| Compound | Method | Result |
|---|---|---|
| ZnSnAs2(110) (I-42d) covered by Li2S(110) (Fm-3m) | r²SCAN+rVV10 with HSE06 band edges | valence-band offset (Li2S minus ZnSnAs2) -2.43 eV; conduction-band offset (Li2S minus ZnSnAs2) 1.25 eV |
| Ba3MgNb2O9(11-20) (P-3m1) covered by Y2Ti2O7(110) (Fd-3m) | r²SCAN+rVV10 with HSE06 band edges | valence-band offset (Y2Ti2O7 minus Ba3MgNb2O9) -0.17 eV; conduction-band offset (Y2Ti2O7 minus Ba3MgNb2O9) 0.07 eV |